| Crystal | Space group | Method | Result |
|---|---|---|---|
| Cd₄HgTe₂Se₃ | Cm | PET-OMAD-S+D3(BJ) (machine-learned potential) | conventional cell volume 591.8 Å³; number of formula units Z 2 |
| NbMo₂ | Fmmm | LDA | unit-cell volume 188.0 Å³; number of formula units Z 4 |
| PtSc₂S₄ | P1̄ | r²SCAN+rVV10 | unit cell volume (Z = 3) 425.7 Å³ |
| Zr3MoC4 | I4/mmm | LDA | unit-cell volume (16 atoms) 188.6 Å³; volume per atom 11.79 Å³ |
| Pr₄O₄(PO₄)Cl | Pmn2₁ | r²SCAN+rVV10 | cell volume V (Z = 2) 444.1 Å³ |
| AgAuGa₂O₄ | C2 | r²SCAN+D3(BJ) | volume of the conventional unit cell (Z = 2) 243.3 Å³ |
| brookite (titanium(IV) oxide) | - | PET-OMAD-S (machine-learned potential) | volume of the conventional unit cell (24 atoms) 255.1 Å³; volume per atom 10.63 Å³ |
| K₃BaBi₄O₁₂ | Im3̄m | r²SCAN+rVV10 | conventional cell volume (40 atoms) 596.8 Å³ |
| TiCu3Ag5 | Imm2 | r²SCAN | cell volume V (18 atoms) 277.6 Å³ |
| demicheleite-(Br) (bismuth thiobromide) | Pnma | optB86b-vdW | conventional cell volume (12 atoms) 327.5 Å³ |
| Mn₄Co₂GaSi | P4̄m2 | PET-OMat-S (machine-learned potential) | conventional cell volume (Z = 1) 92.05 Å³; volume per atom 11.51 Å³ |
| Ga₃Al₃As₂N₄ | Cm | PET-OMAD-S (machine-learned potential) | cell volume V 333.9 Å³; number of formula units Z 2; volume per atom 13.91 Å³ |
| Ni3In2 | R-3m | r²SCAN | volume of the unit cell (hexagonal axes) 452.7 Å³; number of formula units Z 6 |
| delta′-NbN | P63/mmc | r²SCAN+rVV10 | unit-cell volume (Z = 2) 44.11 Å³ |
| WSSe | P3̄m1 | GFN1-xTB (tight binding) | conventional cell volume (Z = 4) 214.4 Å³; volume per atom 17.87 Å³ |
| Ag₂AuSn | Pmm2 | PBE | volume of the unit cell (Z = 2) 155.7 Å³ |